First-principles data

Formula  Space group  Theory  Elastic constant C11 [GPa]  Elastic constant C12 [GPa]  Elastic constant C13 [GPa]  Elastic constant C33 [GPa]  Elastic constant C44 [GPa]
Ca2Au6Ge3  P-62m  r²SCAN  122  84.7  51.9  120  10.3